| compound | symmetry | method | remark | result |
|---|---|---|---|---|
| Pb5Te6 | C2/m, monoclinic | r2SCAN+rVV10 | - | cell volume (Z = 2) 759.7 Å³ |
| PNS | P212121, orthorhombic | r2SCAN+D4 | - | cell volume (Z = 4) 199.4 Å³ |
| scheelite-type BaWO4 | I41/a | DFT-r2SCAN | - | cell volume (Z = 4) 403.9 Å³ |
| SnCdAs2 | P-4m2, tetragonal | DFT-r2SCAN | - | cell volume 113.5 Å³; number of formula units Z 1 |
| beta-Ag2Te | P21/c, monoclinic | DFT-PBEsol | - | cell volume 261.9 Å³; number of formula units Z 4 |
| MoV3S5Se3 | P3m1, trigonal | HSE06+D3(BJ) | - | cell volume (Z = 1) 207.1 Å³ |
| Sn19Cu7Ba4 | I-43m, cubic | r2SCAN+rVV10 | - | cell volume 1673 Å³; number of atoms in the cell 60 |
| fcc Pt | - | SCAN | - | cell volume 59.16 Å³; number of atoms in the cell 4 |
| Mn2MgO4 | Fddd, orthorhombic | DFT-PBE | - | cell volume (56 atoms) 625.9 Å³; volume per atom 11.18 Å³ |
| V3Te2 | I4/mmm, tetragonal | r2SCAN+rVV10 | - | cell volume (Z = 2) 198.3 Å³ |
| HfNbC2 | R-3m | SevenNet-0 (machine-learned potential) | - | cell volume (hexagonal axes) 143.3 Å³; number of formula units Z 3 |
| BiHgS2 | P3m1, trigonal | DFT-PBE | - | cell volume (4 atoms) 118.1 Å³ |
| PtIrScCa | Amm2, orthorhombic | DFT-r2SCAN | doubtful: it relaxed to a cell whose proportions differ from the given one's by over 8% | cell volume 158.4 Å³; number of atoms in the cell 8 |
| HfTeSe | C2/m, monoclinic | r2SCAN+D3(BJ) | - | cell volume 339.5 Å³; number of atoms in the cell 12 |
| MoMn2Ba3O9 | R3m, rhombohedral | r2SCAN+U | - | cell volume (hexagonal axes) 644.4 Å³; number of atoms in the cell 45 |
| Au3Ba2Ge | Pmm2, orthorhombic | PBEsol+D3(BJ) | doubtful: it relaxed to a cell whose proportions differ from the given one's by over 8% | cell volume 151.1 Å³; number of atoms in the cell 6; volume per atom 25.18 Å³ |
| MnPd2Ga | Fm-3m | optB86b-vdW | - | cell volume (16 atoms) 231.1 Å³ |
| Ca2CuZn2P3 | P63/mmc | r2SCAN+rVV10 | - | cell volume (16 atoms) 296.3 Å³ |
| Ag4CuAuIn2 | Pmm2 | DFT-r2SCAN | - | cell volume (8 atoms) 141.4 Å³; volume per atom 17.67 Å³ |
| Mg2Cu6Li4As4S13 | I-42m, tetragonal | DFT-HSE06 | - | cell volume 1169 Å³; number of atoms in the cell 58; volume per atom 20.16 Å³ |
| ScLaPbO4 | I4mm, tetragonal | SevenNet-0 (machine-learned potential) | - | cell volume 213.1 Å³; number of atoms in the cell 14 |
| UK4O5 | I4/m, tetragonal | DFT-HSE06 | - | cell volume (Z = 2) 374.4 Å³ |
| Cu8K3S8 | Imm2, orthorhombic | DFT-r2SCAN | - | cell volume 711.0 Å³; number of formula units Z 2; volume per atom 18.71 Å³ |
| Nb3Mo2VC2N4 | Cm | HSE12s | - | cell volume 243.0 Å³; number of formula units Z 2 |
| AgBiAsI | R3m | DFT-PBE | - | cell volume (hexagonal axes) 351.8 Å³; number of atoms in the cell 12 |
| NbSiC2 | P3m1, trigonal | PET-MAD-S 1.6 (machine-learned potential) | - | cell volume (4 atoms) 49.59 Å³; volume per atom 12.40 Å³ |
| Be2CdHgS4 | I-42m, tetragonal | r2SCAN+rVV10 | - | cell volume (16 atoms) 306.7 Å³ |
| NiPt2Ta | I-4m2, tetragonal | EAM (force field) | - | cell volume (Z = 2) 115.9 Å³ |
| TaOBr3 | C2/m, monoclinic | rVV10 | - | cell volume 498.4 Å³; number of atoms in the cell 20 |
| half-Heusler CoZrSb | F-43m, cubic | DFT-PBE | - | cell volume 226.4 Å³; number of atoms in the cell 12; volume per atom 18.86 Å³ |
| BiHg2I | P3m1, trigonal | DFT-PBEsol | - | cell volume 134.8 Å³; number of formula units Z 1 |
| SnSi3Bi4S4 | P1, triclinic | PET-OMat-S+D3(BJ) (machine-learned potential) | - | cell volume (12 atoms) 324.8 Å³; volume per atom 27.07 Å³ |